DFT results

[r2SCAN+rVV10] PaLiI6 (space group C2): electron density-of-states effective mass = 32 m₀, 300 K effective density of conduction-band states NC = 4.6e+21 cm^-3, gap to the next-higher conduction band = 0.12 eV, hole effective mass mp* = 1.2 m₀, mdh* = 1.8 m₀, effective density of states in the valence band at room temperature = 6.2e+19 cm^-3
[r2SCAN meta-GGA] B1 NaH: electron density-of-states effective mass = 1.5 m₀, 300 K effective density of conduction-band states NC = 4.8e+19 cm^-3, hole effective mass mp* = 1.6 m₀, mdh* = 6.5 m₀, effective density of states in the valence band at room temperature = 4.1e+20 cm^-3
[r2SCAN meta-GGA] AlNiHfLi (space group F-43m): electron density-of-states effective mass = 4.2 m₀, 300 K effective density of conduction-band states NC = 2.1e+20 cm^-3, gap to the next-higher conduction band = 1.44 eV, hole effective mass mp* = 0.89 m₀, mdh* = 4.9 m₀, effective density of states in the valence band at room temperature = 2.7e+20 cm^-3
[r2SCAN+rVV10] Np3TlRb3S8 (space group R-3m): electron density-of-states effective mass = 16 m₀, 300 K effective density of conduction-band states NC = 1.6e+21 cm^-3, energy separation to the next conduction band of the same spin = 0.00 eV, absolute energy difference between the majority- and minority-spin conduction band edges = 0.98 eV, hole effective mass mp* = 1.5 m₀, mdh* = 3.9 m₀